Calculated properties

[DFT-LDA] Zr₂WMoS₈ (space group Pm, #6): calculated energy band gap = 0.0 eV
[G0W0 with spin-orbit coupling] Cs₃RbKI₅ (space group R3m, #160): calculated energy band gap = 5.9 eV
[PBE0@PBE] rhombohedral LaAlO₃, (0001) in-plane biaxial strain of +1%, no out-of-plane cell relaxation: calculated energy band gap = 6.8 eV; vs expt.: unstrained LaAlO3 (perovskite, R-3c): band gap 5.6 eV
[HSE06@PBE] CdCSe₃ (space group R-3c, #167): calculated energy band gap = 1.0 eV